Au5Zn4Ge (space group P4/mmm), (110) surface, 4.5 Å film
functional: HSE06
work function: 4.62 eV

Sc₄CO (space group P2/m)
functional: r2SCAN
crystal density: 3.462 g/cm3
mean nearest-neighbour (NN) spacing: 2.241 Å
cell parameter a: 5.407 Å
b lattice parameter: 3.296 Å
c: 5.597 Å
conventional-cell β: 91.99 deg

KPb₅LuO₁₂ (space group C2/m)
functional: r2SCAN+rVV10
bulk modulus B: 66 GPa

hexagonal La₂O₃, nearest-neighbor N_O–Sr_La pair
functional: r2SCAN
remark: N_O(+4) may not be converged
binding energy (positive if bound) for N_O⁴⁺ + Sr_La⁻ → (N_O-Sr_La)³⁺: 0.88 eV

NaCl-type MgSe, at 300 K
functional: r2SCAN
size of cubic forces relative to harmonic forces in per cent for classical thermal motion: 20
% of heat-carrying phonon scattering from 4ph processes: 21
percent of lattice heat conduction due to interband phonon tunneling: 1

Ba₂Pd₃AgSb₄ (space group P4̄m2)
functional: r2SCAN+rVV10
bulk modulus B: 77 GPa

HfRh₂Sn₂ (space group Pmmn)
functional: r2SCAN
orbital-resolved DOS at EF for Hf 5d (eV⁻¹ per Hf atom): 0.37
orbital-resolved DOS at EF for Rh 4d (eV⁻¹ per Rh atom): 0.50
orbital-resolved DOS at EF for Sn 5s (eV⁻¹ per Sn atom): 0.037
orbital-resolved DOS at EF for Sn 5p (eV⁻¹ per Sn atom): 0.24

Al₃B₂As₅ (space group R3m)
functional: LDA
calculated minimum vertical band gap: 0.574 eV

C₆H₃F₃ (space group C2/c), at 1 GPa
functional: MN12-SX
calculated Eg: 5.52 eV

AuSb₂H₄F₁₆ (space group P1̄)
functional: r2SCAN+rVV10
mean local plus induced spin moment per Au atom: 1 μ_B

SrYIr₄ (space group F4̄3m), on the lattice of CaYIr4
functional: r2SCAN
calculated Eg: 0.00 eV

TaPtTe₅ (space group Cmcm)
functional: r2SCAN+rVV10
average volume per atom: 28.2 Å³/atom

BaSe3 (space group P-421m)
functional: r2SCAN+rVV10
average Bader charge of Ba: 1.45 e
average Bader charge of Se: -0.48 e

Ce₂CoIr₃B₄C₂ (space group C222)
functional: PBEsol
remark: doubtful: the average over energy may be far from the value at the Fermi level itself, and can even change the other way
DOS within ~0.4 eV of EF: 1.077 states/eV per atom

LiSrSb (space group Pnma)
functional: r2SCAN+rVV10
rms vibrational amplitude of lithium along a single axis at T = 0 K: 0.095 Å
rms vibrational amplitude of strontium along a single axis at T = 0 K: 0.045 Å
rms vibrational amplitude of antimony along a single axis at T = 0 K: 0.040 Å

Cs₂ZnCl₄ (space group I4/mmm)
functional: PBEsol+D3(BJ)
calculated Eg: 3.33 eV